## ZnIn2Te4 (I-4), carriers: both
hybrid DFT (HSE06) results
smallest HSE06 direct gap between the first and second conduction bands near the band edge: 0.23 eV
smallest HSE06 direct gap between the first and second conduction bands near the band edge (up to 5 eV): 0.23 eV
hole mass mh along the lowest-mass direction with the HSE06 hybrid functional: 0.46 m0
HSE06-calculated hole mass mh along the highest-mass direction: 0.56 m0
HSE06 hole DOS mass: 0.45 m0
assured hole density-of-states effective mass (HSE06): 0.45 m0